| Crystal | Space group | System | Method | Remark | Result |
|---|---|---|---|---|---|
| triclinic Ag₂Mo₂O₇ | - | C_O, Wyckoff position 2i (0.14, 0.75, 0.84), chemical potentials set by the decomposition products | r2SCAN with HSE06 band edges | - | defect formation energy at the valence band maximum (q = +3) 3.33 eV; defect formation energy at the valence band maximum (q = +2) 4.91 eV; defect formation energy at the valence band maximum (q = +1) 6.36 eV; defect formation energy at the valence band maximum (q = -1) 9.81 eV; defect formation energy at the valence band maximum (q = -2) 11.99 eV |
| orthorhombic NiCu₅Au₆ | Immm | - | r2SCAN | metallic, and in good metals electrons carry most of the heat | ratio of bulk to shear moduli (K/G) 4.96; vl 3.70 km s⁻¹; transverse acoustic velocity 1.48 km s⁻¹; mean sound velocity vm 1.67 km s⁻¹; Debye temperature TD 205 K; minimum lattice thermal conductivity 0.63 W/(m K) |
| monoclinic RbAgScCl₅ | C2/c | - | r2SCAN+rVV10 | - | Rb 4p orbital occupancy per atom 6.0; centre of gravity of the occupied Rb 4p states with respect to the top of the valence band -9.28 eV; Ag 4d orbital occupancy per atom 9.9; centre of gravity of the occupied Ag 4d states with respect to the top of the valence band -1.63 eV; Sc 3d orbital occupancy per atom 1.5; Cl 3p orbital occupancy per atom 5.6 |
| orthorhombic TlMgCl₃ | Pnma | - | r2SCAN+rVV10 | - | mean atomic volume 24.2 Å3/atom |
| NaCuPS4 | I4/mcm | - | r2SCAN | - | energy above the convex hull 9 meV per atom; atomisation energy per atom 3.47 eV per atom; crystal density 2.50 g/cm³ |
| film of CuAlS₂(101) [I4̄2d] on BaMg₂Bi₂(0001) [P3̄m1], fit 2 | - | - | r2SCAN+rVV10 with HSE06 band edges | - | valence band offset of CuAlS₂ with respect to BaMg₂Bi₂ -1.47 eV; conduction band offset of CuAlS₂ with respect to BaMg₂Bi₂ 1.09 eV |
| P63/mmc Co(0001) on R-3c Ga2O3(0001) | - | - | r2SCAN+rVV10 | - | closest atomic contact across the interface 2.50 Å; dipole potential step across the interface 0.0282 eV |
| triclinic YCuW₂O₈ | P1̄ | free carriers (electrons) | HSE06 + SOC | - | Seebeck coefficient at 600 K and a carrier concentration of 1e+18 cm⁻³ -703 uV/K; Seebeck coefficient at 600 K and a carrier concentration of 1e+19 cm⁻³ -504 uV/K; Seebeck coefficient at 600 K and a carrier concentration of 1e+20 cm⁻³ -308 uV/K; Seebeck coefficient at 600 K and a carrier concentration of 1e+21 cm⁻³ -125 uV/K |
| cubic Zr₃Pt₃Sb₄ | I4̄3d | - | r2SCAN | - | conduction-band effective mass 0.62 m_e |
| Mg4SnS6 | Cc | - | r2SCAN | - | Vzz(Sn) -8.29 ×10²¹ V/m²; Sn-site field-gradient asymmetry parameter 0.72 |
| monoclinic Ti₂Ta₂C₃ | C2/m | - | r2SCAN | - | Vzz(Ti) -4.58 ×10²¹ V/m²; Ti-site field-gradient asymmetry parameter 0.47; magnitude of CQ(Ti) 27.3 MHz; highest ν_NQR(Ti) 5.72 MHz; Vzz(Ta) 17.7 ×10²¹ V/m²; Ta-site field-gradient asymmetry parameter 0.14 |
| Er(101̄1) [P6₃/mmc] on Ba₂ZnAs₂(010) [Ibam] | - | - | r2SCAN+rVV10 | - | closest atomic contact across the interface 2.85 Å; dipole potential step across the interface 1.35 eV |
| hexagonal Ra₃SnO | P6₃/mmc | - | HSE06 | - | heat of formation -1.25 eV per atom |
| Rb2NaMnH6 | P-3m1 | (11-20) surface, 11.9 Å film | r2SCAN | - | net magnetization 0.20 μ_B/atom |
| Ca2CdPBi | Cmc21 | -2.25% uniaxial strain along [100], other dimensions held | GAM | - | E_strain 4.084 meV per atom; uniaxial stress (tension positive) -1.744 GPa |
| tetragonal HgZn₄Se₅ | I4̄ | - | r2SCAN+rVV10 | - | K0 65 GPa |